{"formula": "Tm2Cu2O5", "sg": "Pna21", "xc": "r²SCAN", "Tm-projected ⟨ωph⟩ [cm-1]": 135, "Cu-projected ⟨ωph⟩ [cm-1]": 206, "O-projected ⟨ωph⟩ [cm-1]": 425}
{"formula": "Nd2AlO3N", "sg": "I4mm", "xc": "r²SCAN", "Nd-projected ⟨ωph⟩ [cm-1]": 143, "Al-projected ⟨ωph⟩ [cm-1]": 423, "O-projected ⟨ωph⟩ [cm-1]": 426, "N-projected ⟨ωph⟩ [cm-1]": 441}
{"formula": "Er2Mg2Ru", "sg": "I4/mmm", "xc": "r²SCAN", "Er-projected ⟨ωph⟩ [cm-1]": 100, "Mg-projected ⟨ωph⟩ [cm-1]": 179, "Ru-projected ⟨ωph⟩ [cm-1]": 140}
{"formula": "Mg7Si8O22(O2)", "sg": "C2/m", "xc": "r²SCAN", "Mg-projected ⟨ωph⟩ [cm-1]": 328, "Si-projected ⟨ωph⟩ [cm-1]": 601, "O-projected ⟨ωph⟩ [cm-1]": 520}
{"formula": "CaAg2ZnF8", "sg": "P-1", "xc": "r²SCAN", "Ag-projected ⟨ωph⟩ [cm-1]": 150, "Ca-projected ⟨ωph⟩ [cm-1]": 220, "Zn-projected ⟨ωph⟩ [cm-1]": 184, "F-projected ⟨ωph⟩ [cm-1]": 257}
{"formula": "CuSO4·H2O", "sg": "P-1", "xc": "r²SCAN", "Cu-projected ⟨ωph⟩ [cm-1]": 193, "H-projected ⟨ωph⟩ [cm-1]": 1700, "S-projected ⟨ωph⟩ [cm-1]": 677, "O-projected ⟨ωph⟩ [cm-1]": 502}
{"formula": "In3CrO6", "sg": "R-3", "xc": "r2SCAN+U", "In-projected ⟨ωph⟩ [cm-1]": 176, "Cr-projected ⟨ωph⟩ [cm-1]": 321, "O-projected ⟨ωph⟩ [cm-1]": 442}
{"formula": "H-LaBO3", "sg": "P21/m", "xc": "r²SCAN", "La-projected ⟨ωph⟩ [cm-1]": 132, "B-projected ⟨ωph⟩ [cm-1]": 907, "O-projected ⟨ωph⟩ [cm-1]": 456}
{"formula": "CuGa5O8", "sg": "F-43m", "xc": "r²SCAN", "first moment of the normalized phonon density of states [cm-1]": 359, "ΘD from the first moment of the phonon DOS [K]": 689, "largest gap in the phonon spectrum [cm-1]": 44, "zero-point energy correction [meV per atom]": 66.8, "isochoric specific heat capacity (298 K) [kJ/(kg K)]": 0.494}
{"formula": "Ba2YTaO6", "sg": "I4/m", "xc": "r²SCAN", "Ba-projected ⟨ωph⟩ [cm-1]": 95, "Y-projected ⟨ωph⟩ [cm-1]": 209, "Ta-projected ⟨ωph⟩ [cm-1]": 180, "O-projected ⟨ωph⟩ [cm-1]": 370}
{"formula": "V3AlC2", "sg": "P63/mmc", "xc": "r²SCAN", "V-projected ⟨ωph⟩ [cm-1]": 296, "Al-projected ⟨ωph⟩ [cm-1]": 268, "C-projected ⟨ωph⟩ [cm-1]": 642}
{"formula": "SrLaO2(O2)", "sg": "Cm", "xc": "r²SCAN", "Sr-projected ⟨ωph⟩ [cm-1]": 140, "La-projected ⟨ωph⟩ [cm-1]": 136, "O-projected ⟨ωph⟩ [cm-1]": 341}